Computed values

At the DFT-r2SCAN level, RhIr₃Si₄ in Pm shows an E_hull of 0.0 meV atom⁻¹, an atomisation energy per atom of 6.45 eV per atom, a DOS at E_F of 0.18 per eV per atom, a γ_bare of 3.36 mJ/(mol K²), a ρ of 11.77 g/cm3 and a formation energy per atom including spin-orbit coupling of -0.748 eV per atom.

According to PBEsol+DMFT, the (112̄0) facet of WRuB₄ in P6̄m2 (5.8 Å thick film) has a Sommerfeld coefficient γ of 6.894 mJ/(mol K²).